Simulation summary

silver tin telluride (Ag2SnTe2) (Pm, No. 6) by HSE06 => calculated band gap 0.63 eV
monolayer PbI2 on Ti(0001) by r²SCAN+rVV10 (remark: the sheet didn't stay whole) => unrelaxed work of separation 2.90 J/m², spacing 2.26 Å, work function of the contact 4.53 eV, change of vacuum level on adding the sheet 0.0353 eV